Co₇Fe₉ (Pm-3m, No. 221) by DFT-r2SCAN => modulus of elasticity in shear 121 GPa, Young's modulus E 304 GPa
BaSrCa2Zn (P4/mmm) by DFT-r2SCAN => magnitude of e²qQ/h at the Ca site 3.60 MHz, highest Ca NQR frequency 0.769 MHz
As₂BaIn₂ (P2₁/m, No. 11) by r2SCAN+rVV10 => C11 68.1 GPa, C12 36.8 GPa, C13 24.2 GPa, C22 93.0 GPa, C23 13.6 GPa, C33 85.8 GPa
rock-salt LaSb (Fm-3m, No. 225) by vdW-DF-cx => formation enthalpy -1.27 eV/atom; vs expt.: formation enthalpy = -70.8 kcal/mol, or -1.54 eV/atom (NaCl type)
CaGaGe₂Pd (I-4m2, No. 119) by DFT-r2SCAN => zz component of the Ge electric-field-gradient tensor in its principal axis system -5.87 ×10²¹ V/m², germanium electric field gradient (EFG) asymmetry parameter 0.66, magnitude of e²qQ/h at the Ge site 27.8 MHz, highest Ge NQR frequency 4.47 MHz
LaRh₂(111)/HgCdTe₂(001) [zincblende (100)] by r2SCAN+rVV10 with HSE06 band edges (remark: this method failed a lab check: a barrier's change between two metals on one substrate) => n-SBH -0.285 eV, p-SBH 0.717 eV
rutile O₂Sn by B3LYP => net magnetization 0.00 Bohr magnetons per atom
Al2Si2O7 (C2/c), Nd on Al's site by r2SCAN with HSE06 band edges (remark: further charges may be stable) => N_unpaired (excluding 4f, q = +1) 1, N_unpaired (excluding 4f, q = 0) 0.00, N_unpaired (excluding 4f, q = -2) 0.00
B₆Nb₂TiV₂ (Cmmm, No. 65) by DFT-r2SCAN => free-carrier plasma frequency 3.53 eV, square root of the mean-square Fermi velocity 4.57 ×10⁵ m/s, ρ0λ product 19.2 ×10⁻¹⁶ Ω m², ħω_p,min 3.29 eV, plasma frequency along the direction where it is highest 3.68 eV, ρλ product along the best axis 17.0 ×10⁻¹⁶ Ω m²
AuGaMg₂Se₄ (I-42m, No. 121) by r2SCAN + SOC => hole-band spin splitting 9 meV, spin-splitting coefficient αVB 0.19 eV Å, spin splitting of the conduction band 0.00 meV, CB spin-splitting coefficient α 0.24 eV Å
Sc2Se3 (C2/c), at 600 K by DFT-r2SCAN => intragrain lattice thermal conductivity along a for a grain size of 100 nm 1.3 W/mK, b-axis lattice thermal conductivity of a single 100 nm grain 1.4 W/mK, lattice thermal conductivity along the c axis within a single 100 nm grain 1.7 W/mK
CFe₂GeTh (P4mm, No. 99) by PBEsol+DMFT at 600 K with a fixed double counting, paramagnetic => gap in the paramagnetic DMFT spectral function 0.0 eV, correlation-induced mass enhancement calculated with DMFT 1.80, Sommerfeld constant per formula unit calculated within DMFT 13.6 mJ/(mol K²), largest DMFT instantaneous on-site magnetic moment (z component) 1.98 Bohr magnetons, DMFT long-time local moment along one axis in the paramagnetic state, maximum over sites 0.70 Bohr magnetons